DFT results

Within DFT (r2SCAN), Pd5Cu2Al in Pbam is found to have an absorption of a small sphere in water (400 to 700 nm) of 19 μm²/μm³ and an absorption of a small sphere in water (700 to 1350 nm) of 4.4 μm²/μm³.